The hydrogen interstitial in rhombohedral Ba4Nb2TeO12 (R3m) (in the growth that favours it most) was studied in r2SCAN with HSE06 band edges, where its midgap formation energy equals 0.16 eV.
Within r2SCAN+rVV10 with HSE06 band edges, Cl on S's site in Ba2TiS4 (Pnma) (site 4c at 0.02 0.25 0.91, in the growth that favours it most) (remark: further charges may be stable) is found to have a midgap formation energy of 0.57 eV.